Formula, Symmetry, Method, Result
hollandite-type RbCr₄O₈, -, DFT (r2SCAN), mass density 4.93 g/cc; E_compound − E_competing phases 10 meV atom⁻¹; cohesive energy (E_coh) 5.14 eV atom⁻¹; density of states at the Fermi level 0.23 per eV per atom
BaBr2O4, C2/m, DFT (r2SCAN), mass density 4.66 g/cc; E_compound − E_competing phases 276 meV atom⁻¹; cohesive energy (E_coh) 3.13 eV atom⁻¹